Calculated properties

Formula	Space group	Theory	Unit-cell volume (Z = 1) [Å³]
Ga2Nb3TiC2	P3m1	DFT-r2SCAN	113.7